First-principles data

Within r2SCAN+rVV10, C20H8Cl2N4O4 in P21/c is found to have an effective electron mass in the a direction of 3.8 m_0 and an effective electron mass in the b direction of 32 m_0. VTc4Si3 in I4/mcm was studied in r²SCAN, where its volume equals 13 A^3/atom. Interstitial H in Mg2CdO3 in P-3m1 (in the growth that favours it most) was studied in r2SCAN with HSE06 band edges, where its formation energy with the Fermi level at midgap equals 0.80 eV. Within PBEsol, MnIrZn2 in I4/mmm, #139 is found to have a current-weighted electron mean free path at 300 K of 15 nm and a spin polarisation of the current towards the majority spin of 69 %. Within r2SCAN with HSE06 band edges, N substituting for Se in Cu3In2GaSe6 in C2, #5 (site 4c at 0.23 0.13 -0.0) is found to have a (0/−) level relative to the valence band maximum of 0.04 eV and a (0/−) level's depth below the conduction band minimum of 0.91 eV. ZrMn6Ge5Sb in P-6m2 was studied in r²SCAN, where its shear modulus equals 85 GPa and its E-modulus equals 208 GPa. Within r²SCAN, IrCu4Zn3 in Immm is found to have an electronic density of states at the Fermi level N(E_F) of 0.27 per eV per atom. Within r2SCAN + spin-orbit coupling, C13H14OS in P-1 is found to have an energy separation of the spin-split valence bands of 0.00 meV, a valence-band spin-splitting coefficient α of 0.00 eV Å, a spin-orbit-induced spin splitting in the conduction band of 0.00 meV and a conduction-band spin-splitting constant α of 0.00 eV Å. Within r²SCAN, Mg4Ir in I4/m, #87 is found to have a principal component of the electric field gradient at the magnesium site of 1.80 ×10²¹ V/m², a η_Q(Mg) of 0.65, a magnitude of the Mg quadrupole coupling constant of 8.67 MHz and a highest ν_NQR(Mg) of 2.43 MHz. NaLiWS4 in Cmcm, #63 was studied in HSE06, where its theoretical lowest direct bandgap equals 2.64 eV, its theoretical band gap with SOC equals 2.38 eV and its theoretical direct gap E_g,dir with spin-orbit coupling included equals 2.63 eV. SrEuH2I2 in P4mm was studied in r2SCAN+rVV10, where its energy above the convex hull equals 3 meV atom⁻¹, its E_coh equals 3.35 eV atom⁻¹, its ρ equals 5.43 g/cm^3 and its formation enthalpy with spin-orbit coupling equals -1.352 eV atom⁻¹. Within r²SCAN, SrRhV2O8 in P-3m1 is found to have a plasma energy of 1.00 eV, an RMS Fermi velocity of 1.15 ×10⁵ m/s, a ρ_0λ product of 85.4 ×10⁻¹⁶ Ω m², a minimum unscreened plasma frequency of 0.39 eV, a largest intraband plasma frequency of 1.19 eV and a figure of merit ρλ along the optimal transport axis of 61.2 ×10⁻¹⁶ Ω m². Within r²SCAN, a neutral O vacancy in Ba2ZnO3 in C2/c (site 4e at 0 0.41 0.25, O-rich) is found to have an E_f of 4.4 eV. lautite (CuAsS) in Pnma (at 600 K) was studied in r²SCAN, where its third- to second-order force ratio F_3/F_2 in percent at classical thermal displacements equals 30, its percentage share of four-phonon interactions in the scattering of heat-conducting phonons equals 20 and its percentage of lattice thermal conductivity from wave-like tunnelling equals 5. Within SevenNet-l3i5 (machine-learned potential), SrScInO4 in Cmc21 is found to have a volume of 13 A^3/atom. Within r2SCAN+D3(BJ), Sr2SCl2 in P-3m1 (remark: doubtful) is found to have a harmonic mean of the directional hole effective masses of 1.300 m_0. Within r²SCAN, ZrRhSn in P-62m is found to have an ε_2 at 3 eV excluding the intraband (Drude) term of 19 and an ε_2 at 5 eV excluding the intraband (Drude) term of 9.3. Cu3MgFe2O8 in R-3m, #166 (at 600 K) was studied in r2SCAN+U (remark: metallic, and in good metals electrons carry most of the heat; the lattice part leaves out scattering by electrons, so may be too high), where its lattice contribution to the thermal conductivity parallel to a equals 4.8 W/mK, its phonon thermal conductivity along b equals 4.8 W/mK and its LTC along the c-axis equals 5.3 W/mK. BaSrP2F10 in Imm2 was studied in r²SCAN, where its volume equals 16 A^3/atom. Within r2SCAN+U, Li2CuBr4 in C2/m, #12 is found to have a 3d orbital population per Cu atom (occupied states) of 9.5, a DOS-weighted average of E − E_VBM over occupied Cu 3d states of -3.27 eV, a 4p orbital population per Br atom (occupied states) of 5.6 and a DOS-weighted average of E − E_VBM over occupied Br 4p states of -1.85 eV. Within r2SCAN + spin-orbit coupling, Sc2Te3 in C2/m, #12 (remark: The undoped crystal's own electrons and holes change the coefficient by 10 μV/K or more up to 10¹⁹ per cm³ at 300 K, up to 10²⁰ at 600 K and up to 10²⁰ at 900 K, and the second set's often at heavier doping and lower temperature too. Those values, of which some even have their sign reversed, hang on the overlap, and on giving electrons and holes the same relaxation time. r2SCAN can close a real gap. HSE06 gives these bands a gap of 0.22 eV) is found to have a S (undoped, third-best conducting axis, 300 K) of -7 μV K⁻¹, a S (undoped, third-best conducting axis, 600 K) of -15 μV K⁻¹ and a S (undoped, third-best conducting axis, 900 K) of -17 μV K⁻¹. K2Sc2NpSe6 in C2/m, #12 was studied in r2SCAN+rVV10, where its magnitude of the Sc quadrupole coupling constant equals 0.541 MHz and its highest ν_NQR(Sc) equals 0.108 MHz. amorphous hafnium oxide with an Ir3Cd metal gate was studied in r²SCAN (remark: a learned potential made the glass; this method failed a lab check: effective work function on HfO₂), where its effective work function of the metal on the dielectric equals 4.23 eV. Within r2SCAN with HSE06 band edges, amorphous silica with a manganese metal gate (remark: a learned potential made the glass; doubtful) is found to have an E_F − E_v at the interface of 4.996 eV.